At the r2SCAN meta-GGA level, Ba6Sr2Mg (Cm) shows a mean distance from Ba to its 14 nearest neighbours of 4.503 Å and a mean distance from Sr to its 14 nearest neighbours of 4.488 Å.